First-principles data

Task: estimate the r2SCAN result for ReNF (space group Pnma).
Answer: formation energy -0.9 eV per atom